{"formula": "LuScO₃", "sg": "#160", "xc": "PET-OMat-S (machine-learned potential)", "unit cell volume (hexagonal axes) [Å³]": 198.6, "number of atoms in the cell": 15}
{"formula": "Zn₅S₃Te₂", "sg": "#5", "xc": "DFT-PBEsol", "volume of the conventional unit cell (20 atoms) [Å³]": 446.9, "volume per atom [Å³]": 22.34}